Computed values

Within HSE, a copper-for-tin substitution (Cu_Sn) in non-crystalline Sn₃₃.₃₃O₆₆.₆₇ (mean value for the sites sampled) (remark: this method failed its lab check; a learned potential made the glass) is found to have a charge-state transition level (0/-) referenced to the VBM of 1.32 eV, a charge-state transition level (0/-) under the CBM of 0.99 eV, a charge-state transition level (-/2-) referenced to the VBM of 1.60 eV, a charge-state transition level (-/2-) under the CBM of 0.71 eV, a charge-state transition level (0/2-) referenced to the VBM of 1.46 eV and a charge-state transition level (0/2-) under the CBM of 0.85 eV. A neutral Ge vacancy (site 8 of 11) in Ge11Si5 (Cm) (48-atom cell, Ge-rich) was studied in SOGGA11 (remark: doubtful: it includes the strain energy of another functional's geometry), where its ΔEf equals 2.1 eV. Within r²SCAN, Sr₄MnN₄ (strontium manganese nitride) (Pnma, no. 62) is found to have a heat of formation of -0.8 eV/atom. Within HSE, the (010) surface of Ni5Si2 (Cccm) (11.0 Å film) (remark: doubtful: it includes the strain energy of another functional's geometry) is found to have a surface energy σ of 2.1 J/m2. Within r²SCAN, K₂LiAlP₂ (potassium lithium aluminum phosphide) (Ibam, no. 72) is found to have an Al rms displacement from equilibrium along a, ⟨u_a²⟩^(1/2), at 298 K of 0.093 Å, a root-mean-square displacement of aluminum atoms along b at 298 K of 0.102 Å, an rms thermal displacement of Al atoms parallel to c at 298 K of 0.087 Å, a P rms displacement from equilibrium along a, ⟨u_a²⟩^(1/2), at 298 K of 0.096 Å, a root-mean-square displacement of phosphorus atoms along b at 298 K of 0.109 Å and an rms thermal displacement of P atoms parallel to c at 298 K of 0.091 Å. Phosphorus diffusing interstitially in HfO₂ (hafnium oxide) (monoclinic, charge state +5) was studied in HSE (remark: this method missed its lab check), where its diffusion barrier in the (1 0 0) plane equals 2.44 eV. the orthorhombic GeSe(100)/orthorhombic SrN₆(001) heterojunction was studied in r2SCAN+rVV10 with HSE06 band edges, where its valence band step from SrN₆ to GeSe equals 3.23 eV and its conduction band step from SrN₆ to GeSe equals -0.356 eV. RuBiSb (ruthenium bismuth antimonide) (P2₁/c, no. 14) was studied in r2SCAN shifted to the HSE06 gap + spin-orbit coupling, where its calculated absorption onset relative to the band gap equals 0.32 eV, its absorption threshold for vertical transitions at α = 10 μm⁻¹ equals 0.98 eV, its optical absorption coefficient for vertical transitions at a wavelength of 589 nm equals 34 per μm and its theoretical maximum power conversion efficiency of a 0.5 μm thick solar cell from direct absorption equals 9.8 %.